DFT results

At the r²SCAN level, Y₂Nb₂Ge₂C (#139) shows a ρλ along the worst axis of 24.7 ×10⁻¹⁶ Ω m² and a current spin polarisation P of 7 %.